Computed values

Within r2SCAN, harmonic, PdGa in P2_13 is found to have a ratio of the lowest phonon gap's upper edge to its lower (1 if there is no gap) by r2SCAN of 1, a zero-point energy by r2SCAN of 26.5 meV per atom and a vibrational entropy at 298 K by r2SCAN of 73.2 J/(mol K).
Within r2SCAN, V4ZnInC2 in P-6m2 is found to have an energy above hull of 9 meV/atom, a cohesive energy of 5.15 eV/atom, a states at Fermi level of 0.46 per eV per atom, an unenhanced Sommerfeld coefficient of 8.72 mJ/(mol K²) and a density of 6.76 g/cm³.